Simulation summary

crystal	space group	method	remark	result
AlScN2	C2/m	DFT-PBEsol	-	cell volume 236.4 Å³; number of atoms in the cell 24
Co2NiIr3	Cmmm, orthorhombic	DFT-r2SCAN	-	volume of the unit cell 301.9 Å³; number of formula units Z 4
Ca2LaNi	P4mm, tetragonal	DFT-PBEsol	-	unit cell volume (4 atoms) 117.5 Å³
Nb2WMoO8	Cmm2, orthorhombic	PET-OMat-S (machine-learned potential)	doubtful: it relaxed to a cell whose proportions differ from the given one's by over 8%	unit cell volume 302.6 Å³; number of formula units Z 2; volume per atom 12.61 Å³
Be6P2BiAs	Fmm2, orthorhombic	DFT-PBEsol	-	cell volume (Z = 4) 595.4 Å³; volume per atom 14.88 Å³
Al3BiAsSb	P3m1, trigonal	DFT (LDA)	-	volume of the unit cell (6 atoms) 162.3 Å³; volume per atom 27.05 Å³
Ag3Cu	Pm-3m, cubic	DFT-HSE06	-	unit cell volume 65.51 Å³; number of formula units Z 1
SiC	P3m1, trigonal	non-SCC DFTB (tight binding)	-	unit cell volume (Z = 5) 105.4 Å³
Nb3Ir2NiZnAl2	Amm2	HSE12s	-	unit cell volume 269.1 Å³; number of atoms in the cell 18
CoAg	P3m1, trigonal	EAM (force field)	-	cell volume 57.07 Å³; number of formula units Z 2; volume per atom 14.27 Å³
Ti2Nb2CN3	Pmmm, orthorhombic	PET-OMAD-S (machine-learned potential)	-	unit cell volume 81.07 Å³; number of formula units Z 1
MgAs2O6	P-31m, trigonal	DFT-r2SCAN	-	unit cell volume (9 atoms) 89.64 Å³